Computed values

cubic Pb2CdSeO6 [Fm-3m] by rev-vdW-DF2 (remark: doubtful: the cell is unstable against strain in DFT) → stiffness matrix element C11 224.6 GPa, stiffness matrix element C12 87.79 GPa, stiffness matrix element C44 -110.3 GPa
VRhAu [I4mm] by MACE-MPA-0 (machine-learned potential) → stiffness matrix element C11 142.1 GPa, stiffness matrix element C12 163.8 GPa, stiffness matrix element C13 134.6 GPa, stiffness matrix element C33 147.0 GPa, stiffness matrix element C44 66.62 GPa